First-principles data

Calculations on Ag3Au4Ge [I4/mmm] with r2SCAN meta-GGA yield an E above hull of 84 meV/atom, a cohesive energy of the solid of 3.25 eV per atom, a total DOS at the Fermi energy of 0.27 per eV per atom, a Sommerfeld constant without mass enhancement of 5.20 mJ/(mol K²), a density of 14.07 g cm⁻³ and a heat of formation with spin-orbit effects included of 0.024 eV per atom.
Calculations on As8Se3 [R-3m] with r²SCAN+rVV10 yield an E above hull of 22 meV/atom, a cohesive energy of the solid of 3.00 eV per atom, a total DOS at the Fermi energy of 0.09 per eV per atom, a Sommerfeld constant without mass enhancement of 2.3 mJ/(mol K²) and a density of 5.57 g cm⁻³.
Calculations on LaCrO4F [C2/m] with r2SCAN meta-GGA yield a phonon entropy at 50 K of 21.0 J/(mol K), a phonon entropy at 100 K of 58.1 J/(mol K), a phonon entropy at 200 K of 121.8 J/(mol K), a phonon entropy at 298 K of 171.5 J/(mol K), a phonon entropy at 600 K of 274.4 J/(mol K) and a phonon entropy at 1000 K of 358.4 J/(mol K).
With PBEsol+DMFT, we obtain for Rh₃Ni [Pm3̄m, #221] an electronic specific-heat coefficient γ of 31.960 mJ/(mol K²).
With r2SCAN meta-GGA, we obtain for BaPtAg [P6̄m2, #187] an E above hull of 92 meV/atom, a cohesive energy of the solid of 4.04 eV per atom, a total DOS at the Fermi energy of 0.32 per eV per atom, a Sommerfeld constant without mass enhancement of 2.28 mJ/(mol K²), a density of 8.92 g cm⁻³ and a heat of formation with spin-orbit effects included of -0.473 eV per atom.
Calculations on CoIr5 [C2/m] with r2SCAN meta-GGA yield an E above hull of 16 meV/atom, a cohesive energy of the solid of 6.71 eV per atom, a total DOS at the Fermi energy of 0.89 per eV per atom, a Sommerfeld constant without mass enhancement of 12.54 mJ/(mol K²), a density of 20.5 g cm⁻³ and a heat of formation with spin-orbit effects included of 0.008 eV per atom.
With r2SCAN meta-GGA, we obtain for Rb₂In₃ [I4/mmm, #139] a molar heat capacity at constant volume at 50 K of 86.5 J/(mol K), a molar heat capacity at constant volume at 100 K of 111.0 J/(mol K), a molar heat capacity at constant volume at 200 K of 121.0 J/(mol K), a molar heat capacity at constant volume at 298 K of 123.0 J/(mol K), a molar heat capacity at constant volume at 600 K of 124.5 J/(mol K) and a molar heat capacity at constant volume at 1000 K of 124.5 J/(mol K).
With PBEsol+DMFT, we obtain for CaFePtSi2 [I-4m2] an electronic specific-heat coefficient γ of 6.510 mJ/(mol K²).
With PBEsol+DMFT, we obtain for Ti2InP [P63/mmc] an electronic specific-heat coefficient γ of 3.880 mJ/(mol K²).
Calculations on the (11-20) surface of NiCu3 [R-3m] (3.7 Å film) with PBEsol+DMFT yield an electronic specific-heat coefficient γ of 17.124 mJ/(mol K²).
With r2SCAN meta-GGA, we obtain for Ba₃Ag₂Ga₄ [C2/m, #12] an E above hull of 60 meV/atom, a cohesive energy of the solid of 3.00 eV per atom, a total DOS at the Fermi energy of 0.55 per eV per atom, a Sommerfeld constant without mass enhancement of 11.79 mJ/(mol K²) and a density of 5.71 g cm⁻³.
With PBEsol+DMFT, we obtain for ordered VS₀.₄Se₀.₈Te₀.₈ [P3m1, #156] (cell parameters taken from Sn₅S₂Se₄Te₄) an electronic specific-heat coefficient γ of 58.02 mJ/(mol K²).